NbMo (Cmmm) by r²SCAN -> volume of the unit cell (12 atoms) 200.8 Å³, volume per atom 16.74 Å³
Ga2InSc6S3 (C2/m, #12) by r²SCAN -> volume of the unit cell (Z = 2) 474.1 Å³
cuprite cuprous oxide by r²SCAN -> volume of the unit cell 77.12 Å³, number of atoms in the cell 6
InCuMg (I4mm, #107) by r²SCAN -> volume of the unit cell 108.2 Å³, number of formula units Z 2
Cs2PtIClBr2 (Pm) by r²SCAN -> volume of the unit cell (7 atoms) 298.4 Å³, volume per atom 42.63 Å³
GaAl3Hf8S2 (P1, #1) by PET-OMAD-S (machine-learned potential) (remark: doubtful: it relaxed to a cell whose proportions differ from the given one's by over 8%) -> volume of the unit cell 261.7 Å³, number of formula units Z 1, volume per atom 18.69 Å³
W5Na4S20 (P1, #1) by r²SCAN+rVV10 -> volume of the unit cell 662.1 Å³, number of atoms in the cell 29, volume per atom 22.83 Å³
Mg3SiTe (Pmmm, #47) by LDA -> volume of the unit cell 129.1 Å³, number of atoms in the cell 5, volume per atom 25.82 Å³
aluminum tantalate (Cmmm, #65) by PBEsol -> volume of the unit cell (Z = 2) 124.2 Å³
Al4CdMgO8 (F-43m, #216) by MACE-MPA-0 (machine-learned potential) -> volume of the unit cell 576.3 Å³, number of formula units Z 4
Mn4CuS8 (F-43m, #216) by r²SCAN -> volume of the unit cell (52 atoms) 930.3 Å³
Mg2PN3 (Cmc21) by PBEsol -> volume of the unit cell 259.4 Å³, number of atoms in the cell 24
BaAuBi (P63/mmc) by r²SCAN -> volume of the unit cell 198.3 Å³, number of formula units Z 2
Cu3Co4Ti (I4/mmm, #139) by PBEsol -> volume of the unit cell 180.0 Å³, number of formula units Z 2, volume per atom 11.25 Å³
cobalt(III) phosphate (C2/m, #12) by PET-OMAD-S+D3(BJ) (machine-learned potential) -> volume of the unit cell (12 atoms) 111.6 Å³
Ga4CoMn3Y2 (P-4m2, #115) by PBEsol (remark: not the ground state) -> volume of the unit cell (10 atoms) 163.4 Å³